crystal; space group; theory; result
LaAuGe; P63mc; GGA-PBEsol; "cell volume V 137.8 Å³; number of formula units Z 2"
Sn2SiS4; Pnma; r²SCAN; cell volume V (Z = 4) 725.5 Å³
WSeBr4; P2_1; r2SCAN+rVV10; cell volume V (12 atoms) 359.9 Å³
Mn2NiCuN; P4/mmm; r²SCAN; "cell volume V (5 atoms) 57.10 Å³; volume per atom 11.42 Å³"
Hf4Zn2In5; P2/m; SOGGA11; "cell volume V 239.7 Å³; number of atoms in the cell 11"
LiAlSi2P4; I-4; HSE; cell volume V (16 atoms) 305.0 Å³
Co8Al3C; P422; GGA-PBEsol; "cell volume V 131.2 Å³; number of atoms in the cell 12; volume per atom 10.94 Å³"
C6H8BrNO; P2_1/c; r2SCAN+rVV10; cell volume V (68 atoms) 714.0 Å³
SbSO; I4/mmm; TM; "cell volume V 204.6 Å³; number of formula units Z 4"
rock salt InTe; -; GGA-PBEsol; cell volume V (8 atoms) 233.7 Å³
Sn2Si2Ge3C; Cmm2; r²SCAN; "cell volume V (Z = 2) 340.3 Å³; volume per atom 21.27 Å³"
BaAl2SnO6; Imm2; GGA-PBE; "cell volume V 229.3 Å³; number of formula units Z 2"
Ti6ON; P-31c; r²SCAN; "cell volume V (16 atoms) 217.6 Å³; volume per atom 13.60 Å³"
TaNbP2; Pmm2; r2SCAN+SOC; "cell volume V 126.7 Å³; number of atoms in the cell 8"
Sc2ZrGaO; P4/mmm; MACE-MPA-0 (machine-learned potential); "cell volume V 85.09 Å³; number of formula units Z 1"
Ga3AsSb2; Imm2; GGA-PBEsol; "cell volume V (Z = 2) 318.0 Å³; volume per atom 26.50 Å³"
Ni3Sn4; C2/m; GGA-PBE; "cell volume V 256.9 Å³; number of formula units Z 2; volume per atom 18.35 Å³"
γ-CuBr; F-43m; r2SCAN-L; "cell volume V 182.6 Å³; number of formula units Z 4"
PdSe; P42/mbc; HSE06+D3; cell volume V (Z = 24) 915.4 Å³
CsBi2F7; Cmmm; GGA-PBEsol; cell volume V (Z = 2) 390.6 Å³
VPd4Au; Pmmm; r²SCAN; "cell volume V 90.54 Å³; number of formula units Z 1"
Bi4P3Se; Pm; GGA-PBEsol; "cell volume V 202.8 Å³; number of formula units Z 1; volume per atom 25.35 Å³"
Ni2In-type MnNiGe; -; r²SCAN; "cell volume V (6 atoms) 78.42 Å³; volume per atom 13.07 Å³"
La2PdNiSn2; P-6m2; HSE; cell volume V (6 atoms) 146.2 Å³
ZnP2; P63/mmc; optB86b-vdW; "cell volume V 95.94 Å³; number of formula units Z 2; volume per atom 15.99 Å³"
Cs2TlAs; P2_1/m; HSE; "cell volume V 340.2 Å³; number of atoms in the cell 8"
In2Ga2N3As; P3m1; r2SCAN+D3(BJ); "cell volume V 128.8 Å³; number of atoms in the cell 8; volume per atom 16.10 Å³"
ilmenite CdSnO3; R-3; MACE-MPA-0 (machine-learned potential); cell volume V (hexagonal axes, Z = 6) 405.8 Å³
Ag2SnTe3; Cmc2_1; r²SCAN; cell volume V (Z = 4) 808.0 Å³
Pd3Cd2Se2; R-3m; r2SCAN+rVV10; "cell volume V (hexagonal axes) 405.1 Å³; number of atoms in the cell 21"
ilmenite-type NiTiO3; -; GGA-PBEsol; "cell volume V (hexagonal axes, 30 atoms) 294.2 Å³; volume per atom 9.808 Å³"
CsBeBr3; Immm; r2SCAN+rVV10; cell volume V (20 atoms) 638.0 Å³